{"formula": "C15H12ClN5O", "sg": "P21, #4", "xc": "r2SCAN+rVV10", "energy above hull [meV/atom]": 305, "cohesive energy [eV/atom]": 5.07, "density [g/cm³]": 1.53}
{"formula": "Rb3LiCe2S6", "sg": "C2/m", "xc": "r2SCAN+rVV10", "energy above hull [meV/atom]": 23, "cohesive energy [eV/atom]": 4.41, "density [g/cm³]": 3.72}
{"formula": "RbSnS4", "sg": "P21/c, #14", "xc": "r2SCAN+rVV10", "energy above hull [meV/atom]": 0.0, "cohesive energy [eV/atom]": 3.48, "density [g/cm³]": 3.29, "formation energy with spin-orbit coupling [eV/atom]": -0.712, "observed": "density 3.29 g/cm³ (α, monoclinic, calculated from X-ray cell)"}
{"formula": "Cs5CuPoO2", "sg": "P4/mmm, #123", "xc": "r2SCAN+rVV10", "energy above hull [meV/atom]": 0.0, "cohesive energy [eV/atom]": 2.99, "density [g/cm³]": 4.80, "formation energy with spin-orbit coupling [eV/atom]": -1.173}
{"formula": "Na4ScPa3Se8", "sg": "R-3m", "xc": "r2SCAN+rVV10", "energy above hull [meV/atom]": 28, "cohesive energy [eV/atom]": 4.76, "density [g/cm³]": 6.10, "formation energy with spin-orbit coupling [eV/atom]": -1.573}
{"formula": "CuMoO4", "sg": "P21/c", "xc": "r2SCAN+U", "energy above hull [meV/atom]": 7, "density [g/cm³]": 4.74}
{"formula": "Li4FeAlO6", "sg": "C2, #5", "xc": "r2SCAN+U", "energy above hull [meV/atom]": 0.0, "density [g/cm³]": 3.53}
{"formula": "LiCO2Br", "sg": "Pmmn, #59", "xc": "r2SCAN+rVV10", "energy above hull [meV/atom]": 47, "cohesive energy [eV/atom]": 4.78, "density [g/cm³]": 2.52}